Formula & Symmetry & Theory & Remark & Bulk over shear modulus & Longitudinal sound speed [km/s] & Transverse sound speed [km/s] & Mean sound speed [km/s] & Debye temperature [K] & Minimum lattice thermal conductivity [W/(m K)] \\
\hline
Pt$_2$NiGa & P4/mmm, no. 123 & r2SCAN & metallic, and in good metals electrons carry most of the heat & 2.42 & 4.70 & 2.43 & 2.72 & 338 & 0.93 \\
Ti6WRh5 & Cmmm & r2SCAN & metallic, and in good metals electrons carry most of the heat & 3.51 & 5.56 & 2.53 & 2.85 & 345 & 0.98 \\
YNiAs$_2$ & P4/nmm, no. 129 & r2SCAN & metallic, and in good metals electrons carry most of the heat & 2.21 & 4.87 & 2.59 & 2.89 & 327 & 0.81 \\
LaInGeS$_4$ & P2$_1$, no. 4 & r²SCAN+rVV10 & - & 1.53 & 3.13 & 1.85 & 2.05 & 206 & 0.43 \\
Zr$_5$Sn$_3$S & P6$_3$/mcm, no. 193 & r2SCAN & metallic, and in good metals electrons carry most of the heat & 1.60 & 5.48 & 3.20 & 3.55 & 382 & 0.87 \\
Sc2Ga5Al & Pbam & r2SCAN & metallic, and in good metals electrons carry most of the heat & 1.66 & 5.16 & 2.98 & 3.31 & 384 & 0.94 \\
Cs$_3$PdH$_5$ & P4/mbm, no. 127 & r2SCAN & - & 2.44 & 2.29 & 1.18 & 1.32 & 138 & 0.32 \\
Y4Mg3Zn & P4/mmm & r2SCAN & metallic, and in good metals electrons carry most of the heat & 1.64 & 4.71 & 2.73 & 3.03 & 303 & 0.64 \\